DFT results

hexagonal Na3P (P63/mmc) by HSE06 + SOC => intrinsic σ/τ at 600 K 0.00022 ×10¹⁸ per Ω m s, intrinsic σ/τ at 900 K 0.014 ×10¹⁸ per Ω m s
Hg2Cd2ZnTe5 (I-4m2) by r2SCAN + SOC (remark: The undoped crystal's own electrons and holes change the coefficient by 10 μV/K or more up to 10¹⁹ per cm³ at 600 K and up to 10¹⁹ at 900 K, and the second set's often at heavier doping and lower temperature too. Those values, of which some even have their sign reversed, hang on the gap, and on giving electrons and holes the same relaxation time. r2SCAN usually makes a gap too narrow. HSE06 gives these bands a gap of 0.60 eV) => undoped conductivity σ along lattice vector a divided by scattering time τ at 300 K 0.0061 ×10¹⁸ per Ω m s, undoped conductivity σ along lattice vector a divided by scattering time τ at 600 K 0.20 ×10¹⁸ per Ω m s, undoped conductivity σ along lattice vector a divided by scattering time τ at 900 K 0.73 ×10¹⁸ per Ω m s, ratio of c-axis electrical conductivity to relaxation time at 300 K without doping 0.0052 ×10¹⁸ per Ω m s, ratio of c-axis electrical conductivity to relaxation time at 600 K without doping 0.17 ×10¹⁸ per Ω m s, ratio of c-axis electrical conductivity to relaxation time at 900 K without doping 0.61 ×10¹⁸ per Ω m s
Li2MgPb (Fm-3m) by HSE06 + SOC => intrinsic σ/τ at 300 K 490 ×10¹⁸ per Ω m s, intrinsic σ/τ at 600 K 490 ×10¹⁸ per Ω m s, intrinsic σ/τ at 900 K 490 ×10¹⁸ per Ω m s
BaSr3Sn2 (Pmc21) by r2SCAN + SOC (remark: The undoped crystal's own electrons and holes change the coefficient by 10 μV/K or more up to 10¹⁹ per cm³ at 600 K and up to 10²⁰ at 900 K, and the second set's often at heavier doping and lower temperature too. Those values, of which some even have their sign reversed, hang on the gap, and on giving electrons and holes the same relaxation time. r2SCAN usually makes a gap too narrow) => ratio of c-axis electrical conductivity to relaxation time at 300 K without doping 0.00022 ×10¹⁸ per Ω m s, ratio of c-axis electrical conductivity to relaxation time at 600 K without doping 0.042 ×10¹⁸ per Ω m s, ratio of c-axis electrical conductivity to relaxation time at 900 K without doping 0.32 ×10¹⁸ per Ω m s